Computed values

At the r2SCAN level, amorphous Fe65Nb20B15 (remark: a learned potential made the glass) shows a density of 7.73 g/cm^3.
According to r2SCAN, Ba3Al2Ge4 (barium aluminum germanide) [C2/m] has a Ge 4p PDOS per atom integrated over occupied states of 3.5 and a centroid of the occupied Ge 4p PDOS (E_F = 0) of -2.36 eV.
According to r2SCAN with spin–orbit coupling, holes in Sr2Pd3P3 [Immm] (remark: The undoped crystal's own electrons and holes change the coefficient by 10 μV/K or more up to 10²¹ per cm³ at 300 K, up to 10²¹ at 600 K and up to 10²¹ at 900 K, and the second set's often at heavier doping and lower temperature too. Those values, of which some even have their sign reversed, hang on the overlap, and on giving electrons and holes the same relaxation time. r2SCAN can close a real gap) has a Seebeck coefficient (1e+18 cm⁻³ doping, 900 K) of -2 μV/K, a Seebeck coefficient (1e+19 cm⁻³ doping, 900 K) of -2 μV/K and a Seebeck coefficient (1e+20 cm⁻³ doping, 900 K) of -2 μV/K.
According to r2SCAN, V3Pd7 intermetallic [C2/m] (spins antiparallel between neighbouring (010) planes) has a volume of 14.6 Å3/atom.
At the r2SCAN with HSE06 band edges level, tungsten on the antimony site in LaPdSbO6 [P312] shows a ZPL for capture of a valence-band hole (initial charge state 0) of 2.54 eV, a reorganisation energy λ for hole capture by a centre of charge 0 of 1.23 eV, an avg. phonon energy (h⁺ capture at q = 0) of 46 meV, a lower-bound Huang-Rhys factor for capture of a hole by the defect with charge 0 of 26.9, a ΔE_b (classical, nonradiative hole capture, q = 0) of 0.35 eV and a PL band maximum ħω_max for radiative capture of a VBM hole in charge state 0 of 1.31 eV.
According to EAM (force field), Ti2CuAl2 intermetallic [R3m] has a volume of 16.4 Å3/atom.
According to HSE06, GaRuO4 (gallium ruthenium oxide) [I4_1md] has a magnetic moment of 0.00 μB/atom.
At the HSE06 level, Ge5Te4Se [C2/m] shows a calculated min. direct gap of 0.41 eV, a calculated E_g (with SOC) of 0.27 eV and a calculated SOC-corrected minimum direct gap of 0.27 eV.
At the r2SCAN level, LaY2Cu intermetallic [P4mm] shows an ε_2 at 3 eV excluding the intraband (Drude) term of 9.8 and an ε_2 at 5 eV excluding the intraband (Drude) term of 5.5.
According to r2SCAN, Ca3MgPa2N6 (calcium magnesium protactinium nitride) [C2/m] has an energy above the convex hull of 46 meV per atom, an atomization energy per atom of 5.69 eV/atom, a density of 6.51 g/cm^3 and a formation energy E_f calculated with spin–orbit coupling (SOC) of -1.585 eV/atom.
At the r2SCAN level, BaPt2Ga [P63/mmc] shows an ε_2 at 3 eV excluding the intraband (Drude) term of 7.8 and an ε_2 at 5 eV excluding the intraband (Drude) term of 5.2.
At the r2SCAN+rVV10 level, matlockite-type barium hydride bromide shows a formation energy per atom of -1.69 eV/atom.